At the r²SCAN+rVV10 level, Tl2PaCl7 (C2/c) shows an energy above hull of 0.0 meV/atom, a cohesive energy of 3.89 eV/atom, a density of 5.41 g/cm³ and a formation energy with spin-orbit coupling of -1.783 eV/atom.

At the DFT (r2SCAN) level, RaEuHfZrO6 (F-43m) shows an energy above hull of 45 meV/atom, a cohesive energy of 6.80 eV/atom, a density of 8.44 g/cm³ and a formation energy with spin-orbit coupling of -3.519 eV/atom.

According to DFT (r2SCAN), Na3In3SnS8 (R-3m) has an energy above hull of 0.0 meV/atom, a cohesive energy of 3.48 eV/atom, a density of 3.92 g/cm³ and a formation energy with spin-orbit coupling of -0.991 eV/atom.

According to r²SCAN+rVV10, C4H10Cl2GaN (P21/c) has an energy above hull of 52 meV/atom, a cohesive energy of 4.01 eV/atom and a density of 1.82 g/cm³.

According to DFT (r2SCAN), LiCeZrN3 (P21/m) has an energy above hull of 68 meV/atom, a cohesive energy of 5.75 eV/atom and a density of 5.59 g/cm³.

At the r²SCAN+rVV10 level, K3Tl2GaBr6 (C2/m) shows an energy above hull of 63 meV/atom, a cohesive energy of 2.98 eV/atom, a density of 4.29 g/cm³ and a formation energy with spin-orbit coupling of -1.333 eV/atom.

At the DFT (r2SCAN) level, ThV4O12 (I41/acd) shows an energy above hull of 0.0 meV/atom, a cohesive energy of 6.28 eV/atom, a density of 3.87 g/cm³ and a formation energy with spin-orbit coupling of -2.831 eV/atom.

At the r²SCAN+rVV10 level, BaNdAuSe2S (Cmcm) (remark: 4f levels left out) shows an energy above hull of 3 meV/atom, a density of 7.03 g/cm³ and a formation energy with spin-orbit coupling of -1.792 eV/atom.

At the r²SCAN+rVV10 level, Mg2PoSe (I-42d) shows an energy above hull of 30 meV/atom, a cohesive energy of 3.27 eV/atom, a density of 4.54 g/cm³ and a formation energy with spin-orbit coupling of -1.016 eV/atom.

According to r²SCAN+rVV10, Y5C2I9 (P21/c) has an energy above hull of 0.0 meV/atom, a cohesive energy of 4.57 eV/atom, a density of 4.96 g/cm³ and a formation energy with spin-orbit coupling of -1.417 eV/atom.

At the r²SCAN+rVV10 level, Cs3PaS8 (I-42m) shows an energy above hull of 0.0 meV/atom, a cohesive energy of 4.06 eV/atom, a density of 3.87 g/cm³ and a formation energy with spin-orbit coupling of -1.243 eV/atom.

At the DFT (r2SCAN) level, Rb2NaLi2ReO6 (C2/m) shows an energy above hull of 64 meV/atom, a cohesive energy of 4.44 eV/atom, a density of 4.58 g/cm³ and a formation energy with spin-orbit coupling of -1.912 eV/atom.